First-principles data

We ran DFT (r2SCAN) on O6 Se2 Sn1 (No. 205) and found that its conventional cell volume is 556.2 Å³ and its number of formula units Z is 4.
We ran PET-OMat-S+D3(BJ) (machine-learned potential) on cubic CsK$_2$Sb and found that its conventional cell volume (Z = 4) is 628.8 Å³.
When B10 Rh1 Th2 (No. 55) is calculated with DFT (r2SCAN), the conventional cell volume (Z = 2) is 274.3 Å³.
We ran DFT-PBE on Cs1 Lu2 Rb1 Se4 (No. 12) and found that its conventional cell volume is 496.2 Å³ and its number of formula units Z is 2.
We ran r2SCAN+rVV10 on CuCl (P-43m) and found that its conventional cell volume is 147.5 Å³ and its number of atoms in the cell is 8.
When monoclinic Sm$_2$O$_3$ is calculated with optB88-vdW, the conventional cell volume is 453.3 Å³, the number of atoms in the cell is 30 and the volume per atom is 15.11 Å³.
We ran r2SCAN+U on Dy3 Fe1 O6 (No. 36) and found that its conventional cell volume (Z = 4) is 530.0 Å³.
We ran DFT (r2SCAN) on Ga1 Pd1 Y1 (No. 62) and found that its conventional cell volume is 235.3 Å³ and its number of formula units Z is 4.
We ran DFT-PBEsol on Hf1 O8 Si1 Zr2 (No. 21) and found that its conventional cell volume is 302.0 Å³ and its number of formula units Z is 2.
We ran MEAM (force field) on Mn2Fe3 (Fmmm) and found that its conventional cell volume (20 atoms) is 238.9 Å³.
We ran mBEEF on Nb5 Ru1 (No. 123) and found that its conventional cell volume (6 atoms) is 100.8 Å³.
We ran PET-OMat-S+D3(BJ) (machine-learned potential) on Al1 Ga2 N3 (No. 156) and found that its conventional cell volume is 133.6 Å³ and its number of atoms in the cell is 12.